Simulation summary

Task: estimate the DFT-PBE result for BiCd₃Ca₄ in P4/mmm.
Answer: magnetic moment 0.00 μB/formula unit

Q: What does r2SCAN+rVV10 give for Sr₂Pb₄O₂H₂S₅ in R-3m?
A: The total magnetic moment is 0.00 μB/formula unit.

Q: What does r2SCAN+rVV10 give for EuSrTe₂ in R-3m?
A: The net moment is 7.0 μB/formula unit.

Q: What does r2SCAN+D3(BJ)+SOC give for MnBaSi in P4/nmm (remark: other calculations of this phase find no net moment)?
A: The total magnetic moment per formula unit is 3.65 μB.

Q: What does DFT (r2SCAN) give for NaHg in P63/mmc?
A: The net magnetic moment is 0.00 μB per formula unit.

Q: What does DFT (r2SCAN) give for ScMg₂AgS₄ in P2/m?
A: The total moment μ_tot is 0.00 μB per formula unit.

Task: estimate the hybrid DFT (HSE06) result for Lu₂Sr₃Si₃O₁₂ in Ia-3d.
Answer: magnetic moment 0.00 μB/formula unit

Q: What does DFT (r2SCAN) give for PbTh₂ in I4/mcm?
A: The net moment is 0.00 μB/formula unit.

Task: estimate the DFT-PBEsol result for NiFe₄ in Fmmm.
Answer: magnetic moment 9.51 μB per formula unit

Task: estimate the DFT (r2SCAN) result for CsY2AuO4 in P-3m1.
Answer: total spin moment per formula unit 0.00 μB

Task: estimate the DFT (r2SCAN) result for Sn₁₆Co₁₆MoNb₁₅ in I-43m.
Answer: total spin moment 0.00 μB/formula unit

Q: What does r2SCAN+U+rVV10 give for Ti₂BiO₅ in P4/mmm?
A: The total moment μ_tot is 0.00 μB per formula unit.

Q: What does DFT (r2SCAN) give for MgY₃C in Pm-3m?
A: The magnetic moment is 1.09 μB per formula unit.

Task: estimate the DFT (r2SCAN) result for ZnCuBaH in P4/nmm.
Answer: magnetic moment per formula unit 0.00 μB

Task: estimate the r2SCAN+rVV10 result for SnIrTeSe6 in C2/m.
Answer: total spin moment per formula unit 0.00 μB

Q: What does TASK give for SnFe₂Mn in P4/mmm?
A: The magnetic moment per formula unit is 4.55 μB.

Q: What does DFT (LDA) give for FeMn in Pm-3m (remark: other calculations of this phase find no net moment)?
A: The magnetic moment is 3.01 μB/formula unit.

Q: What does DFT (r2SCAN) give for Ti₄ScN₅ in Immm?
A: The magnetic moment is 0.00 μB per formula unit.

Task: estimate the DFT (r2SCAN) result for Sc₆C₂O in Pnnm.
Answer: total spin moment per formula unit 2.15 μB

Task: estimate the DFT (r2SCAN) result for Ba₂LiNaF₆ in P2₁/c.
Answer: magnetic moment per formula unit 0.00 μB

Q: What does r2SCAN+U give for MoWMn₂O₆ in P1?
A: The net magnetic moment is 6.0 μB per formula unit.

Task: estimate the vdW-DF result for MnPTe₃ in C2/m.
Answer: magnetic moment per formula unit 0.00 μB

Task: estimate the r2SCAN+rVV10 result for MnCrS4 in P2/m.
Answer: magnetic moment per formula unit 5.15 μB

Task: estimate the DFT (r2SCAN) result for ZrSi₂O₆ in C2/c.
Answer: net magnetic moment 0.00 μB/formula unit

Q: What does DFT (r2SCAN) give for Pd₃Sc₅ in P6₃/mcm?
A: The M_tot per f.u. is 0.00 μ_B.

Task: estimate the revTPSS result for CuCdSe₂O₆ in P2₁/c (remark: in its own antiferromagnetic order).
Answer: total spin moment per formula unit 0.00 μB

Task: estimate the DFT (r2SCAN) result for Pd₅Mg₂Te in Pbam.
Answer: net moment 0.00 μB/formula unit

Task: estimate the DFT (r2SCAN) result for osmium disilicide (OsSi₂) in Cmce.
Answer: total moment μ_tot 0.00 μB per formula unit

Task: estimate the DFT-PBE result for Ce₄La₃O₁₀Te₂ in I4mm.
Answer: total magnetic moment 1.00 μB/formula unit

Q: What does r2SCAN+U give for Sr16CoSc7W8O48 in P1?
A: The total magnetic moment is 2.00 μB per formula unit.

Task: estimate the DFT (r2SCAN) result for Al₃RhTb₂ in R-3m (remark: 4f moments left out).
Answer: magnetic moment 0.00 μB per formula unit

Q: What does r2SCAN+rVV10 give for Eu₂SeI₂ in R-3m?
A: The total spin moment per formula unit is 14.0 μB.